DFT results

Q: What does HSE06 give for Na2HgSiS4 in I-4?
A: The calculated minimum vertical gap between the valence and conduction bands is 3.52 eV, the calculated SOC-corrected band gap is 3.25 eV and the calculated direct band gap with SOC is 3.51 eV.

Q: What does r²SCAN give for CaAgAs in P63mc?
A: The nearest-neighbour Ag–As distance is 2.60 angstrom and the nearest-neighbour Ca–As distance is 3.08 angstrom.

Task: estimate the r²SCAN result for Pb3 S1 Se1 Te1 in P3m1.
Answer: volume per atom 39.2 Å³ per atom

Q: What does r²SCAN+U give for O5 P1 Rb1 V1 in P2₁2₁2₁?
A: The P rms displacement from equilibrium along a, ⟨u_a²⟩^(1/2), at 298 K is 0.089 angstrom, the root-mean-square displacement of phosphorus atoms along b at 298 K is 0.096 angstrom, the rms displacement of P along c at 298 K is 0.093 angstrom, the O rms displacement from equilibrium along a, ⟨u_a²⟩^(1/2), at 298 K is 0.127 angstrom, the root-mean-square displacement of oxygen atoms along b at 298 K is 0.126 angstrom and the rms displacement of O along c at 298 K is 0.121 angstrom.